Simulation summary

crystal & space group & theory & volume of the conventional unit cell (12 atoms) [Å³] & volume per atom [Å³] \\
\hline
orthorhombic Ti$_{2}$Ag & Cmmm, no. 65 & GGA-PBEsol & 197.4 & 16.45 \\